W3SiN6 (P63/mcm) was studied in DFT (r2SCAN), where its total spin moment equals 0.00 μB per formula unit.

Within r²SCAN+rVV10, CsInSb (cesium indium antimonide) (C2/m) is found to have a total spin moment of 0.00 μB per formula unit.

Within r²SCAN+U+rVV10, Rb3SrCr2Cl9 (rubidium strontium chromium chloride) (P-3m1) is found to have a total spin moment of 8.00 μB per formula unit.

Within r²SCAN+U+rVV10, WMoCl6 (tungsten molybdenum chloride) (P2/c) is found to have a total spin moment of 0.00 μB per formula unit.